We ran SG4 on Pb3Sn2Si3 [Cmm2, #35] and found that its unit cell volume is 485.2 Å³ and its number of atoms in the cell is 16.